Computed values

crystal	symmetry	system	theory	remark	result	expt.
tetragonal Na5GdMo4O16	No. 88	-	r2SCAN meta-GGA	-	slope of Eg versus pressure -3.4 meV/GPa; calculated slope of Eg versus the natural logarithm of volume 0.19 eV; calculated hydrostatic deformation potential of the lowest direct gap (dE/d ln V) 0.19 eV; d ln M/d ln V 0.01; K 55.1 GPa	-
triclinic RhSi3P3	No. 1	-	r2SCAN meta-GGA	-	shear modulus μ 94.6 GPa; E 229 GPa; Poisson's coefficient ν 0.21; mass density 3.99 g/cm³; K 131 GPa; universal elastic anisotropy index 0.66	-
monoclinic Sc2Pd8Au	No. 12	-	r2SCAN meta-GGA	-	width of the hyperbolic region 0.00 eV; interband ε2 averaged over 800–2500 nm 36	-
cubic Ir5NiSe8	No. 216	-	DFT (PBEsol)	-	DOS near EF (about ±0.4 eV) 0.513 states/eV per atom	-
orthorhombic TaMoRuPt	No. 40	-	HSE06 hybrid DFT	-	mean atomic volume 15 Å3/atom	-
orthorhombic In3S4	No. 65	-3% axial strain in the [010] direction	LDA+SOC	-	calculated band gap Eg 0.0 eV	-
orthorhombic CeRuIn2	No. 63	-	r2SCAN meta-GGA	-	resistivity–mean free path product along the worst axis 45.6 ×10⁻¹⁶ Ω m²	-
rhombohedral CaLaSeS	No. 160	-	r2SCAN+rVV10	metallic, and in good metals electrons carry most of the heat	bulk/shear modulus ratio 1.71; vl 5.05 km s⁻¹; transverse wave speed cT 2.90 km s⁻¹; vm 3.22 km s⁻¹; θ_Debye 326 K; κL,min 0.70 W/mK	-
CsRb2AlBi2	Ibam	-	HSE06 hybrid DFT	-	calculated band gap Eg 0.6 eV	-
Ba6AuP2	C2/m	-	r2SCAN+rVV10	-	Vzz(P) 0.95 ×10²¹ V/m²	-
tetragonal SrBe2N2	No. 140	vacant N site (Vac(N))	r2SCAN with HSE06 band edges	further charges may be stable	E(3+/2+) - E_VBM 0.51 eV; E_CBM - E(3+/2+) 2.55 eV; E(2+/+) - E_VBM 1.13 eV; E_CBM - E(2+/+) 1.94 eV; E(+/0) - E_VBM 3.02 eV; donor ionization energy (+/0) 0.04 eV	-
Ta(110) on LiAlO2(100) (γ-LiAlO2 structure)	-	-	r2SCAN+rVV10	-	metal–substrate distance 2.18 angstrom	-
A15 Ta3Sn	-	Ni on the Ta site (Ni(Ta)), 1 out of 24	HSE06 hybrid DFT	-	substitutional energy 0.4 eV	-
langasite-type SNGS	-	-	r2SCAN meta-GGA	without LO-TO splitting	maximum zone-center phonon frequency (no LO-TO splitting) 999 cm^-1	-
trigonal KSiBO4	No. 159	-	r2SCAN meta-GGA	-	energy above the convex hull 25 meV/atom; cohesive energy 6.01 eV/atom; mass density 2.89 g/cm³	-
1T-NbS2	P-3m1	-	DFT-LDA	-	formation energy from the elements -1.2 eV/atom	NbS2 (phase not stated): formation enthalpy = -356 kJ/mol (298.15 K)